First-principles data

Within DFT (PBE), Mg3P2 (Pn-3m) is found to have a unit cell volume (10 atoms) of 218.2 Å³.
Within r²SCAN+rVV10, K2CuAuCl6 (P21/c) is found to have a unit cell volume (Z = 2) of 493.6 Å³.
tungsten trioxide (P4/nmm) was studied in DFT-LDA, where its unit cell volume (Z = 2) equals 109.5 Å³.
Within PBE+D3, CaCdCl4 (C2/m) is found to have a unit cell volume of 315.3 Å³, a number of formula units Z of 2 and a volume per atom of 26.27 Å³.